EAM (force field) run on TiCu2 in Cmcm (remark: doubtful: it relaxed to a cell whose proportions differ from the given one's by over 8%) finished: volume of the unit cell (Z = 4) = 166.6 Å³, volume per atom = 13.88 Å³
r²SCAN run on ordered Ba₁.₇₅Sr₀.₂₅BiAlO₆ in P-43m finished: unit-cell volume (40 atoms) = 532.4 Å³
r²SCAN run on Ga₄NPAs₂ in I-4 finished: cell volume V (Z = 2) = 299.3 Å³, volume per atom = 18.71 Å³
PET-MAD-S 1.6 (machine-learned potential) run on LiNbSe₃ in R-3c finished: cell volume V (hexagonal axes, Z = 6) = 677.6 Å³, volume per atom = 22.59 Å³
r²SCAN run on DyFe₂B₂ in I4/mmm finished: volume of the unit cell = 118.1 Å³, number of atoms in the cell = 10
SevenNet-l3i5 (machine-learned potential) run on CrPt2Ag in P4/mmm finished: unit cell volume = 62.45 Å³, number of formula units Z = 1
r²SCAN run on Na4Al3Ti3O12Cl in P1 finished: cell volume V (Z = 1) = 318.8 Å³
GGA-PBEsol run on In₂SnBi₂ in C2/m finished: unit cell volume = 566.9 Å³, number of atoms in the cell = 20
GGA-PBEsol run on Zr₂Mo₂SiGe in P2₁/m finished: unit cell volume = 201.4 Å³, number of formula units Z = 2
r2SCAN+rVV10 run on Fe(SCN)2 in C2/m finished: unit cell volume (14 atoms) = 229.7 Å³, volume per atom = 16.41 Å³
r²SCAN run on Sc₃Te₄ in I-43d finished: unit cell volume (28 atoms) = 744.2 Å³
SCAN run on PtPd₅As in P4/mmm finished: unit cell volume = 107.7 Å³, number of atoms in the cell = 7
r2SCAN+D3(BJ) run on Na₂PbBr₄ in Cmmm finished: cell volume V = 425.2 Å³, number of formula units Z = 2
r²SCAN run on NaAlSi3O8 in P-4 finished: conventional cell volume (Z = 1) = 180.7 Å³
PET-OMAD-S (machine-learned potential) run on Na₂BaSnCl₆ in R3 finished: cell volume V (hexagonal axes) = 858.1 Å³, number of formula units Z = 3
r2SCAN+rVV10 run on strontium hydride iodide in P4/nmm finished: volume of the conventional unit cell = 155.2 Å³, number of atoms in the cell = 6
r2SCAN+D3(BJ) run on wurtzite magnesium telluride finished: unit-cell volume (4 atoms) = 132.8 Å³
r²SCAN run on AgAuZn₂ in I-4m2 finished: conventional cell volume = 124.8 Å³, number of formula units Z = 2, volume per atom = 15.60 Å³
r²SCAN run on K₃SbSe₃ in R3m finished: cell volume V (hexagonal axes, Z = 3) = 709.0 Å³
r²SCAN run on ScZrIn₂ in Pmmm finished: unit-cell volume = 88.40 Å³, number of atoms in the cell = 4, volume per atom = 22.10 Å³
r²SCAN run on WNi₂Ir in Pmmn finished: unit cell volume (Z = 2) = 101.3 Å³
r2SCAN+rVV10 run on C₂H₆Mg in P2₁/c finished: unit cell volume (36 atoms) = 301.1 Å³
r²SCAN run on Mo₆RhAg in Pm-3 finished: unit-cell volume = 123.9 Å³, number of atoms in the cell = 8
LDA run on NbMoIrPt in Pmm2 finished: cell volume V = 59.72 Å³, number of atoms in the cell = 4, volume per atom = 14.93 Å³